Computed values

V2H/Si (001) / r2SCAN with HSE06 band edges (remark: this method failed its lab check) / Ec − EF at the interface 0.41 eV / EF − Ev at the interface 0.71 eV
film of Bi (0001) [R-3m] on SiC2N4 (111) [Pn-3m] / r2SCAN+rVV10 with HSE06 band edges (remark: this method failed a lab check: a barrier's change between two metals on one substrate) / Ec − EF at the interface 3.20 eV / EF − Ev at the interface 2.36 eV
film of Cu6Sn5 (001) [C2/c] on InSb (110) [F-43m] / r2SCAN+rVV10 with HSE06 band edges (remark: this method failed a lab check: a barrier's change between two metals on one substrate) / Ec − EF at the interface -0.0503 eV / EF − Ev at the interface 0.139 eV
monolayer WSSe (S side down)/Ti (10-10) / r2SCAN+rVV10 with HSE06 band edges (remark: the sheet didn't stay whole; this method failed a lab check: a barrier's change between two contacts, against spectra) / Ec − EF at the interface 1.057 eV / EF − Ev at the interface 0.873 eV